Formula & Symmetry & Theory & Remark & Total magnetic moment [μB per formula unit] \\
\hline
Cs$_{7}$Cu$_{3}$As$_{2}$ & P$\bar{3}$m1, trigonal & DFT-r2SCAN & the magnetic order is undecided & 1.08 \\
Gd$_{2}$CuSi$_{3}$ & Fmmm, orthorhombic & DFT-r2SCAN & - & 0.00 \\
Rb$_{2}$FeAuF$_{6}$ & I4/m, tetragonal & r²SCAN+U & - & 0.00 \\
Heusler Ru2HfSn & Fm-3m & DFT-PBE & - & 0.00 \\
RbVSe$_{2}$ & Fddd, orthorhombic & r²SCAN+rVV10 & - & 0.00 \\
FeTaV$_{2}$O$_{8}$ & P1, triclinic & r²SCAN+U & - & 0.00 \\
L10 NiFe & - & DFT (LDA) & - & 3.05 \\
PaCl$_{3}$F$_{2}$ & C2/m, monoclinic & r²SCAN+rVV10 & - & 0.00 \\
C$_{18}$H$_{18}$CuN$_{8}$O$_{16}$ & P$\bar{1}$, triclinic & r²SCAN+rVV10 & - & 1.00 \\
Mn$_{2}$NiAu & I4/mmm, tetragonal & DFT-r2SCAN & - & 0.00 \\
SrCa$_{15}$Ge$_{16}$N$_{32}$ & I$\bar{4}$, tetragonal & r²SCANh & - & 0.00 \\
NbMn$_{2}$ Laves phase & - & vdW-DF-cx & in its own antiferromagnetic order & 0.00 \\
WCrSi$_{4}$C$_{6}$ & P3m1, trigonal & AM05 & another spin order may be lower & 1.89 \\
BiSc3Se6 & R-3 & DFT-HSE06 & - & 0.00 \\
Co$_{3}$P$_{2}$O$_{8}$ & P$\bar{1}$, triclinic & DFT-HSE06 & doubtful: the cell isn't fully relaxed; another spin order may be lower & 9.00 \\
MgMnO$_{2}$ & R$\bar{3}$m, rhombohedral & DFT-PBEsol & not the ground state & 4.99 \\